DFT results

spinel trinickel tetrasulfide by HSEsol -> unit-cell volume (Z = 8) 845.6 Å³
AlTlS₂ (C2/c) by r2SCAN -> unit-cell volume 410.6 Å³, number of formula units Z 4, volume per atom 25.66 Å³
SnCdTi₄C₂ (P-6m2) by SevenNet-l3i5 (machine-learned potential) -> unit-cell volume (Z = 1) 121.3 Å³, volume per atom 15.17 Å³
TiGeBr₆ (P31m) by HSE06+D3 -> unit-cell volume 247.8 Å³, number of formula units Z 1, volume per atom 30.97 Å³
Th3Pd5 (P-62m) by r2SCAN -> unit-cell volume 175.0 Å³, number of formula units Z 1
SnTi₂BaO₆ (P4/mmm) by PBEsol -> unit-cell volume 122.1 Å³, number of atoms in the cell 10
Bi₂IrLiO₆ (R3) by LDA -> unit-cell volume (hexagonal axes, 30 atoms) 361.1 Å³
NbCo5 (P-62m) by HSE06 (remark: doubtful: the cell isn't fully relaxed) -> unit-cell volume (6 atoms) 74.34 Å³, volume per atom 12.39 Å³
β-mercury(II) sulfide (F-43m) by LDA -> unit-cell volume 197.5 Å³, number of formula units Z 4
H₃OF (Pnma) by PBE+D3(BJ) -> unit-cell volume (Z = 4) 165.0 Å³
Zn₃Ca₂Sr (P4/mmm) by r2SCAN -> unit-cell volume 156.1 Å³, number of atoms in the cell 6, volume per atom 26.02 Å³
GaBa₂Te₄ (P2₁/m) by HSE06 -> unit-cell volume (Z = 2) 520.8 Å³
AuSc₃N (Imma) by r2SCAN -> unit-cell volume 336.8 Å³, number of formula units Z 4
TlSeS (P21/c) by PET-MAD-S 1.6 (machine-learned potential) -> unit-cell volume (12 atoms) 352.0 Å³
sodium hexafluorobismuthate (NaBiF₆) (Fm-3m) by rev-vdW-DF2 -> unit-cell volume 659.9 Å³, number of atoms in the cell 32
HfB12 (Fm-3m) by PET-OMAD-S (machine-learned potential) -> unit-cell volume (52 atoms) 397.3 Å³, volume per atom 7.640 Å³